Calculated properties

According to HSE06, potassium erbium tin chloride (KErSnCl₆) (space group P312, No. 149) (remark: 4f levels left out) has a computed lowest direct bandgap of 4.80 eV, a computed fundamental gap including spin–orbit effects of 4.62 eV and a computed SOC-corrected minimum direct gap of 4.63 eV.